Calculated properties

[DFT-r2SCAN] C14 YMg₂ (P6₃/mmc): colour CIELAB (L*) = 74, colour CIELAB (a*) = 3, colour CIELAB (b*) = -6, colour CIELAB (C*) = 7
[DFT-r2SCAN] NiCu₂Zn₂ (Cmmm): colour CIELAB (L*) = 83, colour CIELAB (a*) = 1, colour CIELAB (b*) = 12, colour CIELAB (C*) = 12